Calculations on Sc4PAsBiSb (P2/m) with BEEF-vdW yield a volume of the unit cell (Z = 1) of 184.1 Å³. Calculations on Ti2Ta5 (I4/mmm) with GGA-PBEsol yield a volume of the unit cell (Z = 2) of 242.8 Å³ and a volume per atom of 17.34 Å³. Calculations on Cu3AsTe4 (Pmn2_1) with r2SCAN+rVV10 yield a volume of the unit cell of 416.2 Å³, a number of atoms in the cell of 16 and a volume per atom of 26.01 Å³. With GGA-PBEsol, we obtain for Ta2Co3Ga (P6_3/mmc) a volume of the unit cell of 153.2 Å³ and a number of atoms in the cell of 12. Calculations on Dy2Co3NiGe4 (P-4m2) with GGA-PBE yield a volume of the unit cell of 159.3 Å³, a number of atoms in the cell of 10 and a volume per atom of 15.93 Å³. Calculations on CsInI4 (Cmmm) with r²SCAN yield a volume of the unit cell of 622.6 Å³, a number of atoms in the cell of 12 and a volume per atom of 51.88 Å³. Calculations on Cu2SiSe3 (Cc) with PET-OMat-S+D3(BJ) (machine-learned potential) yield a volume of the unit cell (24 atoms) of 488.5 Å³ and a volume per atom of 20.36 Å³. With HSE, we obtain for NaLiMgSiTe4 (Pc) a volume of the unit cell of 525.6 Å³ and a number of atoms in the cell of 16. Calculations on Li8NbO6 (P-1) with r²SCAN yield a volume of the unit cell (Z = 1) of 129.6 Å³. With r2SCAN+D4, we obtain for Mg4BiSbAs2O12 (Amm2) a volume of the unit cell of 513.7 Å³ and a number of atoms in the cell of 40. With vdW-DF, we obtain for 2H delafossite GaCuO2 a volume of the unit cell (8 atoms) of 95.57 Å³. Calculations on rock-salt InSb (Fm-3m) with MACE-MPA-0 (machine-learned potential) yield a volume of the unit cell (Z = 4) of 228.7 Å³.